[r2SCAN+rVV10] tetragonal Ag₂MgSiTe₄ [I4̄, #82], temperature: 700, phases: crystal: AIMD crystal volume at 700 K = 31.23 Å³ per atom